Simulation summary

We ran r2SCAN+U on V4O7F5 [P1] (at 300 K) and found that its lattice thermal conductivity is 3.5 W/(m K), its isotopically pure lattice thermal conductivity is 3.5 W/(m K), its lattice thermal conductivity in 100 nm grains is 3.1 W/(m K), its lattice thermal diffusivity is 1.4 mm²/s, its isochoric heat capacity is 2.51 MJ/(m³ K) and its heat capacity weighted anharmonic linewidth percent of frequency is 2.7. We ran r2SCAN+rVV10 on cubic LaSn3(110) on cubic BAs(110) and found that its shortest distance across is 2.63 Å and its interface dipole is -1.75 eV. We ran r2SCAN+rVV10 on Ti2CoAu [P4/mmm] and found that its density of states within about 0.2 eV of the Fermi level is 0.963 states/eV per atom, its mean Fermi velocity is 2.939 10⁵ m/s, its spin polarisation near the Fermi level is 26.10 % and its largest spin moment on one atom is 1.414 μB. When ScMgMo [P4/nmm] is calculated with r²SCAN, the mean Bader charge (Sc) is 1.23 e, the mean Bader charge (Mg) is -0.16 e and the mean Bader charge (Mo) is -1.07 e.